Computed values

1. tetragonal strontium magnesium tungstate, gap: G0W0, wavelength: 365, thickness: 500: r²SCAN with independent particles and G0W0's gap, at 365 nm sub-direct-gap refractive index n(365 nm) 2.13, optical birefringence at λ = 365 nm (provided ħω is below the direct bandgap) 0.007